Simulation summary

monoclinic BaFeLaNbO6 in Cm, monoclinic was studied in GGA-PBEsol, where its unit cell volume equals 257.5 Å³ and its number of formula units Z equals 2.
Within r²SCAN+U, NaV2F6 in Pc is found to have a volume of the conventional unit cell (18 atoms) of 235.1 Å³.
Sc2RuIn in P4/mmm was studied in BLYP, where its volume of the conventional unit cell equals 82.32 Å³ and its number of formula units Z equals 1.
rhombohedral MnTiF6·6H2O in R-3, rhombohedral was studied in r²SCAN+U+rVV10, where its unit cell volume (hexagonal axes, 78 atoms) equals 778.4 Å³ and its volume per atom equals 9.980 Å³.
B31 rhodium germanide was studied in GGA-PBEsol, where its unit-cell volume (8 atoms) equals 118.5 Å³.
Mo3AlC2 in P63/mmc was studied in HSE, where its unit cell volume equals 146.5 Å³, its number of formula units Z equals 2 and its volume per atom equals 12.21 Å³.
Within r²SCAN+D4, orthorhombic S3Sb4 in Pnma, orthorhombic is found to have a cell volume of 868.8 Å³ and a number of formula units Z of 4.
CaWF6 in R-3 was studied in r²SCAN+U, where its volume of the conventional unit cell (hexagonal axes) equals 397.4 Å³ and its number of formula units Z equals 3.
Within revTPSS, orthorhombic MoRu5 in Cmmm, orthorhombic is found to have a cell volume of 164.7 Å³, a number of formula units Z of 2 and a volume per atom of 13.72 Å³.
W5Mo2 in C2/m was studied in PET-OMat-S (machine-learned potential), where its unit-cell volume equals 224.9 Å³ and its number of atoms in the cell equals 14.
trigonal AuBiIn2Sn in P3m1, trigonal was studied in GGA-PBEsol, where its unit cell volume equals 133.5 Å³, its number of atoms in the cell equals 5 and its volume per atom equals 26.69 Å³.
Within GGA-PBEsol, monoclinic Al2LuO6Sc in P2_1/c, monoclinic is found to have a volume of the conventional unit cell (Z = 2) of 218.7 Å³ and a volume per atom of 10.93 Å³.